First-principles data

BaGe2 [P-3m1] by DFT-PBEsol -> unit cell volume (Z = 1) 81.59 Å³, volume per atom 27.20 Å³
V3Ta5 [P4/mmm] by PET-OMat-S (machine-learned potential) -> unit cell volume (Z = 1) 132.2 Å³, volume per atom 16.52 Å³
CsAsO3 [Cmc21] by DFT-r2SCAN -> unit cell volume (20 atoms) 436.6 Å³
BaCaZr2O6 [Amm2] by SevenNet-0 (machine-learned potential) -> unit-cell volume (20 atoms) 301.1 Å³
Ba3SrO4 [Cmmm] by r²SCAN+rVV10 -> cell volume V 320.4 Å³, number of formula units Z 2
TaCuAl [Imma] by MACE-MPA-0 (machine-learned potential) -> unit cell volume (12 atoms) 173.3 Å³
TiTa2Nb3C3 [R3] by r²SCAN+SOC -> volume of the unit cell (hexagonal axes, 27 atoms) 373.0 Å³
K2Zn2CrSe4 [C2/m] by r²SCAN+rVV10 -> cell volume V (18 atoms) 438.5 Å³
NaPbCuS2 [P2/c] by DFT-r2SCAN -> volume of the conventional unit cell (10 atoms) 241.0 Å³
HfZrO4 [Pc] by DFT-r2SCAN -> conventional cell volume (12 atoms) 135.1 Å³
Cu(IO3)2 [P21/m] by r²SCAN+rVV10 -> unit cell volume (18 atoms) 252.9 Å³
ZnAl4As4Se [R3m] by MACE-MPA-0 (machine-learned potential) -> unit cell volume (hexagonal axes, Z = 3) 702.2 Å³
CdSrPBr [R3m] by DFT-r2SCAN -> unit cell volume (hexagonal axes, Z = 3) 349.5 Å³
Pb5SnSe6 [C2/m] by PET-OMat-S (machine-learned potential) -> cell volume 712.1 Å³, number of atoms in the cell 24
rock-salt PbTe [Fm-3m] by MS2 -> unit-cell volume 266.4 Å³, number of atoms in the cell 8
Li12Fe3Ge(HPO4)4(PO4)4 [P-1] by r²SCAN+U -> cell volume (60 atoms) 580.8 Å³
MnTi3S6 [R-3] by DFT-r2SCAN -> conventional cell volume (hexagonal axes) 549.6 Å³, number of formula units Z 3
BO [Pnnm] by r²SCAN+rVV10 -> conventional cell volume 79.76 Å³, number of atoms in the cell 8, volume per atom 9.970 Å³
KCN [C2/m] by DFT-r2SCAN -> cell volume V (Z = 16) 874.1 Å³
GeSb2S4 [I-4m2] by DFT-PBEsol -> cell volume 314.8 Å³, number of formula units Z 2, volume per atom 22.49 Å³
ScSn2TaO6 [Amm2] by DFT (LDA) -> volume of the conventional unit cell 263.6 Å³, number of formula units Z 2
fcc Ca [Fm-3m] by r²SCAN+rVV10 -> conventional cell volume 171.6 Å³, number of atoms in the cell 4
LiNbO3-type MnSnO3 by DFT-PBEsol (remark: not the ground state) -> conventional cell volume (hexagonal axes) 359.8 Å³, number of atoms in the cell 30
CsLaTe2 [R-3m] by r²SCAN+rVV10 -> unit-cell volume (hexagonal axes, 12 atoms) 514.3 Å³